| Compound | Space group | Functional | Result |
|---|---|---|---|
| monoclinic YMg3Pd | P2_1/m, no. 11 | r2SCAN | interband ε2 (3 eV) 7.5; interband ε2 (5 eV) 4.0 |
| orthorhombic CaIrZnAl | Cmc2_1, no. 36 | r2SCAN | interband ε2 (0.5 eV) 60; interband ε2 (0.75 eV) 44; interband ε2 (1 eV) 27; interband ε2 (1.25 eV) 22; interband ε2 (1.5 eV) 19; interband ε2 (2 eV) 18 |
| trigonal Hf6ON | P-31c, no. 163 | r2SCAN | interband ε2 (0.5 eV) 51; interband ε2 (0.75 eV) 39; interband ε2 (1 eV) 29; interband ε2 (1.25 eV) 24; interband ε2 (1.5 eV) 22; interband ε2 (2 eV) 17 |
| rhombohedral Y2MgZn16 | R3m, no. 160 | r2SCAN | interband ε2 (0.5 eV) 101; interband ε2 (0.75 eV) 64; interband ε2 (1 eV) 40; interband ε2 (1.25 eV) 32; interband ε2 (1.5 eV) 33; interband ε2 (2 eV) 31 |
| Ca12Cu6Al | Im-3 | r2SCAN | interband ε2 (3 eV) 5.0; interband ε2 (5 eV) 2.7 |
| rhombohedral Pd3VTe4 | R3m, no. 160 | r2SCAN+rVV10 | interband ε2 (3 eV) 11; interband ε2 (5 eV) 4.0 |
| La3Ni2PdSn3 | P-62m | r2SCAN | interband ε2 (3 eV) 15; interband ε2 (5 eV) 8.1 |
| orthorhombic RhGa2 | Pnma, no. 62 | r2SCAN | interband ε2 (0.5 eV) 9.2; interband ε2 (0.75 eV) 13; interband ε2 (1 eV) 10; interband ε2 (1.25 eV) 14; interband ε2 (1.5 eV) 17; interband ε2 (2 eV) 19 |
| Pd3In7 | Im-3m | r2SCAN | interband ε2 (3 eV) 11; interband ε2 (5 eV) 5.1 |
| Fe2CrAl | P4mm | r2SCAN | interband ε2 (0.5 eV) 90; interband ε2 (0.75 eV) 67; interband ε2 (1 eV) 46; interband ε2 (1.25 eV) 38; interband ε2 (1.5 eV) 32; interband ε2 (2 eV) 25 |
| CaPdSn | P-62m | r2SCAN | interband ε2 (0.5 eV) 28; interband ε2 (0.75 eV) 45; interband ε2 (1 eV) 38; interband ε2 (1.25 eV) 23; interband ε2 (1.5 eV) 20; interband ε2 (2 eV) 15 |
| MoMnIrSi | F-43m | r2SCAN | interband ε2 (0.5 eV) 14; interband ε2 (0.75 eV) 10; interband ε2 (1 eV) 19; interband ε2 (1.25 eV) 15; interband ε2 (1.5 eV) 14; interband ε2 (2 eV) 24 |
| monoclinic LaPdAuSn2 | P2_1/m, no. 11 | r2SCAN | interband ε2 (3 eV) 12; interband ε2 (5 eV) 7.5 |
| cubic Ag4BiSb | F-43m, no. 216 | r2SCAN | interband ε2 (0.5 eV) 51; interband ε2 (0.75 eV) 62; interband ε2 (1 eV) 36; interband ε2 (1.25 eV) 27; interband ε2 (1.5 eV) 29; interband ε2 (2 eV) 22 |
| cubic Sc6Ag2CO | Fm-3m, no. 225 | r2SCAN | interband ε2 (0.5 eV) 34; interband ε2 (0.75 eV) 19; interband ε2 (1 eV) 15; interband ε2 (1.25 eV) 12; interband ε2 (1.5 eV) 11; interband ε2 (2 eV) 12 |
| rhombohedral W2CrMn3 | R-3m, no. 166 | r2SCAN | interband ε2 (0.5 eV) 64; interband ε2 (0.75 eV) 47; interband ε2 (1 eV) 39; interband ε2 (1.25 eV) 34; interband ε2 (1.5 eV) 33; interband ε2 (2 eV) 34 |